DFT results

Within r2SCAN, Bi₂Ba₂OSe₄ (space group C2/m, #12) is found to have a crystallographic density D_x of 6.08 g/cm3, an energy above the lowest-energy combination of other phases of 36 meV atom⁻¹ and an E_coh of 3.88 eV/atom.
Within r2SCAN+rVV10, ZnSb₂ (space group P2₁/c, #14) is found to have a ⟨q_Bader⟩(Zn) of 0.32 e and a ⟨q_Bader⟩(Sb) of -0.16 e.